DFT results

* Ba2 Hf1 Se4 (#139): r2SCAN+rVV10 (remark: has imaginary modes) softest phonon mode frequency (negative if unstable) -25 cm^-1, highest phonon frequency ω_max 289 cm^-1, highest LO phonon frequency at Γ 283 cm^-1
* Ba2 Bi1 Sb2 (#71): r2SCAN+rVV10 (remark: has imaginary modes) softest phonon mode frequency (negative if unstable) -28 cm^-1, highest phonon frequency ω_max 127 cm^-1
* Ba6 Hf5 S16 (#139): r2SCAN+rVV10 (remark: has imaginary modes) softest phonon mode frequency (negative if unstable) -92 cm^-1, highest phonon frequency ω_max 474 cm^-1
* Tl3TaS4 (I-43m): r2SCAN+rVV10 (remark: has imaginary modes) softest phonon mode frequency (negative if unstable) -7 cm^-1, highest phonon frequency ω_max 429 cm^-1
* pyrochlore Dy2V2O7: r2SCAN+U (remark: has imaginary modes) softest phonon mode frequency (negative if unstable) -172 cm^-1, highest phonon frequency ω_max 765 cm^-1
* Ag1 Bi1 Cr2 O8 (#82): DFT-r2SCAN (remark: has imaginary modes) softest phonon mode frequency (negative if unstable) -23 cm^-1, highest phonon frequency ω_max 944 cm^-1, highest LO phonon frequency at Γ 935 cm^-1
* Ba1 F8 Mn1 Sn2 (#2): r2SCAN+U+rVV10 (remark: has imaginary modes) softest phonon mode frequency (negative if unstable) -39 cm^-1, highest phonon frequency ω_max 448 cm^-1, highest LO phonon frequency at Γ 447 cm^-1
* Bi1 O6 Sr2 Ta1 (#12): DFT-r2SCAN (remark: has imaginary modes) softest phonon mode frequency (negative if unstable) -82 cm^-1, highest phonon frequency ω_max 784 cm^-1
* Cu2 F6 Pd1 (#15): DFT-r2SCAN (remark: has imaginary modes) softest phonon mode frequency (negative if unstable) -28 cm^-1, highest phonon frequency ω_max 575 cm^-1, highest LO phonon frequency at Γ 575 cm^-1
* Ca1 S3 Sn2 (#164): DFT-r2SCAN (remark: has imaginary modes) softest phonon mode frequency (negative if unstable) -51 cm^-1, highest phonon frequency ω_max 302 cm^-1, highest LO phonon frequency at Γ 301 cm^-1
* Au1 Ba2 La1 O6 (#225): DFT-r2SCAN (remark: has imaginary modes) softest phonon mode frequency (negative if unstable) -74 cm^-1, highest phonon frequency ω_max 737 cm^-1, highest LO phonon frequency at Γ 705 cm^-1
* CaLa2FeO6 (C2/m): r2SCAN+U (remark: has imaginary modes) softest phonon mode frequency (negative if unstable) -78 cm^-1, highest phonon frequency ω_max 689 cm^-1, highest LO phonon frequency at Γ 686 cm^-1
* CsPbBr3 (P4/mbm): r2SCAN+rVV10 (remark: has imaginary modes) softest phonon mode frequency (negative if unstable) -15 cm^-1, highest phonon frequency ω_max 163 cm^-1
* CuFe2O2(PO4)2 (P21/c): r2SCAN+U (remark: has imaginary modes) softest phonon mode frequency (negative if unstable) -75 cm^-1
* In1 Mo1 O4 (#164): r2SCAN+U (remark: has imaginary modes) softest phonon mode frequency (negative if unstable) -59 cm^-1, highest phonon frequency ω_max 980 cm^-1
* O6 Pb3 Ti1 (#36): r2SCAN+rVV10 (remark: has imaginary modes) softest phonon mode frequency (negative if unstable) -69 cm^-1, highest phonon frequency ω_max 827 cm^-1, highest LO phonon frequency at Γ 827 cm^-1
* titanium trisulphide (#63): r2SCAN+rVV10 (remark: has imaginary modes) softest phonon mode frequency (negative if unstable) -21 cm^-1, highest phonon frequency ω_max 578 cm^-1
* F5 O1 Sr1 V1 (#57): DFT-r2SCAN (remark: has imaginary modes) softest phonon mode frequency (negative if unstable) -35 cm^-1, highest phonon frequency ω_max 1101 cm^-1, highest LO phonon frequency at Γ 1101 cm^-1
* Ba2 F8 La1 (#71): DFT-r2SCAN (remark: has imaginary modes) softest phonon mode frequency (negative if unstable) -79 cm^-1
* Cu1 F6 K1 Zn1 (#74): DFT-r2SCAN (remark: has imaginary modes) softest phonon mode frequency (negative if unstable) -55 cm^-1, highest phonon frequency ω_max 586 cm^-1, highest LO phonon frequency at Γ 580 cm^-1
* Fe2 O5 Sr3 (#65): r2SCAN+U (remark: has imaginary modes) softest phonon mode frequency (negative if unstable) -67 cm^-1, highest phonon frequency ω_max 617 cm^-1, highest LO phonon frequency at Γ 598 cm^-1
* Ag1 Ge1 O5 Sn1 (#15): DFT-r2SCAN (remark: has imaginary modes) softest phonon mode frequency (negative if unstable) -101 cm^-1, highest phonon frequency ω_max 845 cm^-1, highest LO phonon frequency at Γ 845 cm^-1
* Ge3 La5 (#193): DFT-r2SCAN (remark: has imaginary modes) softest phonon mode frequency (negative if unstable) -37 cm^-1, highest phonon frequency ω_max 155 cm^-1
* Cs3 F7 Ti1 (#127): DFT-r2SCAN (remark: has imaginary modes) softest phonon mode frequency (negative if unstable) -13 cm^-1, highest phonon frequency ω_max 642 cm^-1, highest LO phonon frequency at Γ 637 cm^-1
* weberite-type La3TaO7: DFT-r2SCAN (remark: has imaginary modes) softest phonon mode frequency (negative if unstable) -11 cm^-1, highest phonon frequency ω_max 815 cm^-1
* orthorhombic Ruddlesden–Popper La-4310 (#64): r2SCAN+U (remark: has imaginary modes) softest phonon mode frequency (negative if unstable) -48 cm^-1
* Nb1 O4 Ti1 (#14): r2SCAN+U (remark: has imaginary modes) softest phonon mode frequency (negative if unstable) -86 cm^-1
* tellurium (#12): r2SCAN+rVV10 (remark: has imaginary modes) softest phonon mode frequency (negative if unstable) -97 cm^-1, highest phonon frequency ω_max 158 cm^-1
* Bi4 O4 Se3 (#38): DFT-r2SCAN (remark: has imaginary modes) softest phonon mode frequency (negative if unstable) -24 cm^-1, highest phonon frequency ω_max 493 cm^-1, highest LO phonon frequency at Γ 469 cm^-1
* As2 O8 Sr1 Ti1 (#12): DFT-r2SCAN (remark: has imaginary modes) softest phonon mode frequency (negative if unstable) -62 cm^-1, highest phonon frequency ω_max 972 cm^-1, highest LO phonon frequency at Γ 959 cm^-1